Simulation summary

When Hf2Rh5PtB [#107] is calculated with r2SCAN meta-GGA, the total spin moment is 0.00 μB/formula unit.

We ran r2SCAN meta-GGA on La2FeNiSi4 [Amm2] and found that its total spin moment is 0.00 μB/formula unit.

We ran r2SCAN+rVV10 on Sb6Te2Se [R-3m] and found that its total spin moment is 0.00 μB/formula unit.

When TaMoO4 [#65] is calculated with r2SCAN meta-GGA, the total spin moment is 0.00 μB/formula unit.

When Li7MgCu4Ge3Si [#160] is calculated with r2SCAN+rVV10, the total spin moment is 0.00 μB/formula unit.

We ran r2SCAN+rVV10 on AgCd2InSe4 [#121] and found that its total spin moment is 0.00 μB/formula unit.

We ran r2SCAN meta-GGA on CaSc4Rh5 [#123] and found that its total spin moment is 0.00 μB/formula unit.

We ran HSE06 hybrid DFT on Ni3Ag2IrCu9 [Cm] (remark: another spin order may be lower) and found that its total spin moment is 2.86 μB/formula unit.

We ran DFT (PBEsol) on RhNi4Cu4 [#139] and found that its total spin moment is 0.62 μB/formula unit.

When Ba3SrTa2O9 [P-3m1] is calculated with r2SCAN+rVV10, the total spin moment is 0.00 μB/formula unit.

When Lu3ScPd4 [Im-3m] is calculated with DFT (PBEsol), the total spin moment is 0.00 μB/formula unit.

We ran r2SCAN meta-GGA on Ti2Ni2In [#127] and found that its total spin moment is 0.00 μB/formula unit.

When In7Ga8Al16IrO48 [#1] is calculated with HSE06 hybrid DFT, the total spin moment is 0.00 μB/formula unit.

When Lu2PuO6 [#71] is calculated with r2SCAN meta-GGA, the total spin moment is 0.00 μB/formula unit.

We ran DFT (PBEsol) on AgCuMnSiTe4 [#82] (remark: another spin order may be lower) and found that its total spin moment is 4.92 μB/formula unit.

When Eu3Ga4Ge6 [#12] is calculated with r2SCAN meta-GGA, the total spin moment is 20.90 μB/formula unit.

When Cu2MgSiTeSe3 [#31] is calculated with HSE06 hybrid DFT, the total spin moment is 0.00 μB/formula unit.

When Si2BP [#122] is calculated with r2SCAN+rVV10, the total spin moment is 0.00 μB/formula unit.

We ran vdW-DF-cx on Mg3Sc4Ir [P4/mmm] (remark: doubtful) and found that its total spin moment is 0.00 μB/formula unit.

When WV2S2Se4 [P3m1] is calculated with r2SCAN+rVV10 (remark: other calculations of this phase find no net moment), the total spin moment is 2.00 μB/formula unit.

We ran r2SCAN+rVV10 on PtAu2O5 [#11] and found that its total spin moment is 0.00 μB/formula unit.

When WSi2O6 [#15] is calculated with r2SCAN+U, the total spin moment is 2.00 μB/formula unit.

When alpha-germanium monosulfide is calculated with r2SCAN+D4, the total spin moment is 0.00 μB/formula unit.

When Mg3Zn3Y4Mn2 [#139] is calculated with DFT (PBEsol) (remark: another spin order may be lower), the total spin moment is 6.45 μB/formula unit.

When Co5PdPt2 [#139] is calculated with r2SCAN meta-GGA, the total spin moment is 11.09 μB/formula unit.

When Ru3Ni2Co2 [#166] is calculated with DFT (PBEsol) (remark: another spin order may be lower), the total spin moment is 4.36 μB/formula unit.

When Hf2RuPdAs2 [#122] is calculated with r2SCAN meta-GGA, the total spin moment is 0.00 μB/formula unit.

When tin monosulfide (SnS) [#29] is calculated with r2SCAN+rVV10, the total spin moment is 0.00 μB/formula unit.

We ran DFT (PBEsol) on NbNiAs [#62] and found that its total spin moment is 0.00 μB/formula unit.

We ran r2SCAN meta-GGA on PbSi2O6 [#162] and found that its total spin moment is 0.00 μB/formula unit.

When Hf6AlN [#148] is calculated with r2SCAN meta-GGA, the total spin moment is 0.00 μB/formula unit.

We ran r2SCAN meta-GGA on KAl11O17 [#194] and found that its total spin moment is 0.00 μB/formula unit.